Calculated properties

Within r2SCAN+rVV10, Cs3Np3ZrS8 (cesium neptunium zirconium sulfide) in R-3m is found to have an abs(m_spin) on Np (SOC) of 3.44 Bohr magnetons and a total spin mag. moment incl. SO coupling of 11.60 μB per formula unit.

Within r²SCAN, Ba5PuN4F2 in Amm2 is found to have an abs(m_spin) on Pu (SOC) of 3.19 Bohr magnetons and a total spin mag. moment incl. SO coupling of 3.82 μB per formula unit.

CeIn2GaI6 in R3 was studied in r2SCAN+U, where its abs(m_spin) on Ce (SOC) equals 1.02 Bohr magnetons and its total spin mag. moment incl. SO coupling equals 0.99 μB per formula unit.

Within r²SCAN, YbPu(BO3)2 in R-3 is found to have an abs(m_spin) on Yb (SOC) of 0.47 Bohr magnetons, an abs(m_spin) on Pu (SOC) of 4.01 Bohr magnetons and a total spin mag. moment incl. SO coupling of 4.00 μB per formula unit.

Within r2SCAN+U, Cd2PdNpO6 in C2/m is found to have an abs(m_spin) on Np (SOC) of 0.90 Bohr magnetons.

LaNiNpO6 (lanthanum nickel neptunium oxide) in P-31c was studied in r2SCAN+U, where its abs(m_spin) on Ni (SOC) equals 1.67 Bohr magnetons.

Within r²SCAN, Fe2Pd5Au2 in C2/m is found to have an abs(m_spin) on Fe (SOC) of 3.49 Bohr magnetons, an abs(m_spin) on Pd (SOC) of 0.25 Bohr magnetons and a total spin mag. moment incl. SO coupling of 8.06 μB per formula unit.

Within r²SCAN, Ni2Pd6Au3 in P-1 is found to have an abs(m_spin) on Ni (SOC) of 1.15 Bohr magnetons, an abs(m_spin) on Pd (SOC) of 0.15 Bohr magnetons and a total spin mag. moment incl. SO coupling of 3.07 μB per formula unit.

Br4ORe in I4/m was studied in r2SCAN+rVV10, where its abs(m_spin) on Re (SOC) equals 0.35 Bohr magnetons and its total spin mag. moment incl. SO coupling equals 0.94 μB per formula unit.

NaRhUSe3 in Cmcm was studied in r²SCAN, where its abs(m_spin) on Rh (SOC) equals 0.36 Bohr magnetons and its abs(m_spin) on U (SOC) equals 1.52 Bohr magnetons.